* LiPd4 (space group No. 87), (101) surface: DFT-r2SCAN surface energy per unit area 1.56 J m-2
* Cd2Cr4TeS7 (space group No. 160), (01-12) surface: DFT-r2SCAN surface energy per unit area 0.71 J m-2